Simulation summary

| Crystal | Symmetry | Case | Method | Remark | Result |
|---|---|---|---|---|---|
| Pt2Ag5Au5 | Pmma, #51 | 2/2 superlattice | r²SCAN | - | electronic density of states near the Fermi level (within about 0.4 eV) 0.343 states/eV per atom |
| Hf2N2S | Immm | holes | HSE06 with spin–orbit coupling | - | peak τ-scaled power factor σS²/τ at 300 K 7.2 ×10¹⁰ W/(m K² s); peak τ-scaled power factor σS²/τ at 600 K 17 ×10¹⁰ W/(m K² s); peak τ-scaled power factor σS²/τ at 900 K 27 ×10¹⁰ W/(m K² s) |
| Rb3SbTe3 | R3m, #160 | cell parameters taken from Cs3SbTe3 | MACE-MPA-0 (machine-learned potential) | without LO-TO splitting | ω_max(Γ) 145 cm^-1 |
| Bi2NiRuO8 | Cmmm, #65 | - | r2SCAN+U | - | nearest-neighbour Ru–O distance 1.96 Å; nearest-neighbour Ni–O distance 1.98 Å; nearest-neighbour Bi–O distance 2.11 Å |
| BaSrAuBi | F-43m | - | GGA-PBEsol | - | atomic volume 32.4 Å3/atom |
| Ti4Ru7Sb6 | Im-3m, #229 | - | r²SCAN | - | average Bader volume of Ti 11.3 Å^3; average Bader volume of Ru 18.1 Å^3; average Bader volume of Sb 20.3 Å^3 |
| Ba2Ru7O18 | P-1, #2 | (011) surface plane, O (out of 3 O) termination above O, Ru, 2 O (out of 3 O) and Ru, from the bulk band edges | r²SCAN | - | surface electron affinity 5.14 eV |
| Ca2Zn3SSe4 | R3m | - | SevenNet-0 (machine-learned potential) | - | lowest ω_opt(Γ) (< 0 if imaginary) 25.78 cm^-1 |
| Mn(SO2)2(AsF6)2 | Fdd2 | - | r2SCAN+U | - | EFG tensor eigenvalue V_zz for Mn -1.55 ×10²¹ V/m²; η_Q(Mn) 0.93; Mn quadrupolar coupling magnitude 12.4 MHz; max. NQR freq. (Mn) 3.31 MHz; EFG tensor eigenvalue V_zz for As -5.32 ×10²¹ V/m²; η_Q(As) 0.41 |
| rock-salt ZrN | Fm-3m | dilute Nb solute on Zr's site | r²SCAN | with a chemical potential of -2.72 eV for the replaced atom | solution energy referenced to the solute's elemental chemical potential -1.13 eV |
| KHgRhCl6 | P-31c | - | r2SCAN+rVV10 | - | theoretical band gap 2.29 eV |
| ScZr3Pd4 | I4/mmm, #139 | - | r²SCAN | - | Pd quadrupolar coupling magnitude 21.8 MHz; max. NQR freq. (Pd) 6.24 MHz |
| Sc3P | Cmcm, #63 | - | r²SCAN | - | largest local moment 0.28 μB; magnetization 0.00 T; magnitude of the spin polarization at the Fermi level 0.00 %; ferromagnetic stabilization energy relative to the lowest competing magnetic order -6.5 meV per magnetic atom |
| Ru3Rh | P6_3/mmc, #194 | - | r²SCAN | - | partial DOS of Ru 4d states at E_F per eV and Ru atom 0.90; partial DOS of Rh 4d states at E_F per eV and Rh atom 0.55 |
| LaErLi2Si2 | P-3m1, #164 | - | GGA-PBEsol | - | net spin moment 0.47 μB/atom |
| Co2NiGa | Cmcm, #63 | - | r2SCAN with spin–orbit coupling | - | orbital moment μ_L of Co for spins parallel to the c axis 0.068 μB; orbital moment μ_L of Ni for spins parallel to the c axis 0.006 μB; Co orbital magnetic moment (spin quantization axis along a) 0.058 μB; Ni orbital magnetic moment (spin quantization axis along a) 0.001 μB |
| Rh4CuAl3 | R-3m | - | r²SCAN | - | reflectance at 450 nm 50 %; reflectance at 550 nm 47 %; reflectance at 633 nm 54 %; reflectance at 650 nm 55 % |
| P4/nmm LaOCl(001) on Fd-3m Ge(100) | - | - | r2SCAN+rVV10 | - | interface separation energy 0.345 J/m^2; shortest interatomic distance across the interface 3.56 Å; interface dipole Δ 0.893 eV |
| Ti3O2 | R-3c | - | HSE06 | - | theoretical band gap 0.00 eV |
| PdSiSe3 | C2/m, #12 | for T = 600 K | r2SCAN+rVV10 | - | median free path of the heat carriers 17 nm; median v_g (heat carriers) 2.1 km/s; thermal-conductivity-weighted median phonon lifetime 7.8 ps |
| AuAsO4 | I-4, #82 | - | r²SCAN | - | frequency ω of the strongest infrared-active mode 746 cm^-1; integrated intensity of the strongest infrared absorption band 2558 km/mol; total integrated IR intensity 3765 km/mol; frequency of the highest polar LO mode 855 cm^-1 |
| Al3PAsSb | C222_1, #20 | under an applied pressure of 1.5 GPa | DD-RSH-CAM | - | theoretical direct gap E_g,dir 1.799 eV |
| MgAgZn2Se4 | Ama2 | - | LDA | doubtful: it includes the strain energy of another functional's geometry | ΔE relative to the I-42m configuration -13.09 meV atom⁻¹ |
| CuCrTaO6 | P42nm | - | r2SCAN+U | - | EFG tensor eigenvalue V_zz for Cu -0.21 ×10²¹ V/m²; η_Q(Cu) 0.89; Cu quadrupolar coupling magnitude 1.10 MHz; max. NQR freq. (Cu) 0.620 MHz; EFG tensor eigenvalue V_zz for Cr -7.07 ×10²¹ V/m²; η_Q(Cr) 0.53 |